{"compound": "cubic Sn3Si5", "space_group": "P-43m", "method": "PET-MAD-S 1.6 (machine-learned potential)", "cell volume V [Å³]": 202.7, "number of formula units Z": 1}
{"compound": "orthorhombic WPt", "space_group": "Pmma", "method": "PET-OMAD-S (machine-learned potential)", "conventional cell volume (4 atoms) [Å³]": 60.21}
{"compound": "rhombohedral Ga2MoN4", "space_group": "R-3", "method": "DFT-r2SCAN", "unit cell volume (hexagonal axes) [Å³]": 1721, "number of formula units Z": 18}
{"compound": "lautite (CuAsS)", "method": "MACE-MPA-0 (machine-learned potential)", "cell volume V [Å³]": 241.0, "number of atoms in the cell": 12}
{"compound": "monoclinic Co4NiPt4Cu", "space_group": "Cm", "method": "DFT-r2SCAN", "volume of the conventional unit cell [Å³]": 258.8, "number of atoms in the cell": 20}
{"compound": "hexagonal Ti6Zn2C", "space_group": "P-62m", "method": "DFT-r2SCAN", "unit cell volume (9 atoms) [Å³]": 132.5}
{"compound": "Ag5Br4F2", "space_group": "C2/m", "method": "r2SCAN+rVV10", "unit cell volume (22 atoms) [Å³]": 500.9}
{"compound": "orthorhombic Ti5Si", "space_group": "Cmmm", "method": "HISS", "cell volume V (Z = 2) [Å³]": 191.5}
{"compound": "orthorhombic Na2Tl2SiTe4", "space_group": "Ibam", "method": "r2SCAN+rVV10", "cell volume [Å³]": 1295, "number of atoms in the cell": 36}
{"compound": "ScIrSb", "space_group": "Pnma", "method": "DFT-r2SCAN", "volume of the unit cell [Å³]": 232.7, "number of atoms in the cell": 12}
{"compound": "trigonal HfZrInN", "space_group": "P-3m1", "method": "DFT-r2SCAN", "volume of the unit cell [Å³]": 136.8, "number of atoms in the cell": 8, "volume per atom [Å³]": 17.10}
{"compound": "LaOSe", "space_group": "Cmce", "method": "r2SCAN+rVV10", "unit cell volume [Å³]": 497.8, "number of atoms in the cell": 24}
{"compound": "hexagonal Cs6CuAgO2", "space_group": "P-6m2", "method": "DFT-PBEsol", "cell volume [Å³]": 379.3, "number of formula units Z": 1}
{"compound": "C3H20N4S10", "space_group": "Fmm2", "method": "rVV10", "cell volume (148 atoms) [Å³]": 2035}
{"compound": "t-Te", "method": "PBE+D3(BJ)", "unit-cell volume [Å³]": 95.15, "number of atoms in the cell": 3}
{"compound": "rhombohedral Ca2Pd3Sb", "space_group": "R-3m", "method": "MACE-MPA-0 (machine-learned potential)", "unit cell volume (hexagonal axes) [Å³]": 369.4, "number of formula units Z": 3, "volume per atom [Å³]": 20.52}